PBEsol+DMFT gives the (110) surface of Ti-Fe-Ir-Ga compound TiFeIrGa (space group F-43m) (slab thickness = 4.2 Å) a maximum PM-phase persistent d-shell moment of 1.455 Bohr magnetons, a largest instantaneous d-electron local moment of 2.196 Bohr magnetons and a mass enhancement factor of 2.587.

PBEsol+DMFT predicts that the zirconium tungsten chromium nitride ZrW2CrN2 (space group P4mm) has a maximum PM-phase persistent d-shell moment of 0.048 Bohr magnetons, a largest instantaneous d-electron local moment of 1.818 Bohr magnetons and a mass enhancement factor of 1.037.

PBEsol+DMFT predicts that the strontium magnesium rhodium oxide Sr2MgRhO6 (space group R-3) has a maximum PM-phase persistent d-shell moment of 1.424 Bohr magnetons and a largest instantaneous d-electron local moment of 2.006 Bohr magnetons.

PBEsol+DMFT predicts that the (001) surface of MnCo2 (space group Cmcm) (5.8 Å film) has a maximum PM-phase persistent d-shell moment of 2.645 Bohr magnetons and a largest instantaneous d-electron local moment of 3.117 Bohr magnetons.

PBEsol+DMFT gives RuCoPbO6 (space group P-31c) a maximum PM-phase persistent d-shell moment of 1.246 Bohr magnetons and a largest instantaneous d-electron local moment of 2.019 Bohr magnetons.

PBEsol+DMFT gives LiCaRuGa3 (space group R3m) a maximum PM-phase persistent d-shell moment of 0.154 Bohr magnetons, a largest instantaneous d-electron local moment of 1.459 Bohr magnetons and a mass enhancement factor of 1.100.

PBEsol+DMFT predicts that TiSiC2 (space group P3m1) (-3% uniaxial strain along [0001]) has a maximum PM-phase persistent d-shell moment of 0.000 Bohr magnetons and a largest instantaneous d-electron local moment of 1.462 Bohr magnetons.

PBEsol+DMFT predicts that the silver thallium manganese telluride AgTlMnTe2 (space group F222) (under an applied pressure of 1 GPa) has a maximum PM-phase persistent d-shell moment of 4.771 Bohr magnetons and a largest instantaneous d-electron local moment of 4.796 Bohr magnetons.

PBEsol+DMFT gives beta′-TaRu a maximum PM-phase persistent d-shell moment of 0.101 Bohr magnetons, a largest instantaneous d-electron local moment of 1.500 Bohr magnetons and a mass enhancement factor of 1.079.

PBEsol+DMFT gives the Hf-Nb-Al compound Hf2NbAl (space group Cmcm) ([001] axis strained uniaxially by -3%) a maximum PM-phase persistent d-shell moment of 0.170 Bohr magnetons, a largest instantaneous d-electron local moment of 1.733 Bohr magnetons and a mass enhancement factor of 1.065.

PBEsol+DMFT predicts that the iron nickel boride Fe2NiB2 (space group P4/mbm) has a maximum PM-phase persistent d-shell moment of 0.798 Bohr magnetons, a largest instantaneous d-electron local moment of 1.886 Bohr magnetons and a mass enhancement factor of 2.051.

PBEsol+DMFT gives a (100) film of Pt2Pd2Sn (about 9 Å thick ({100} on the underlying tetragonal axes), with Ni for the outermost Pd) a maximum PM-phase persistent d-shell moment of 0.840 Bohr magnetons and a largest instantaneous d-electron local moment of 1.055 Bohr magnetons.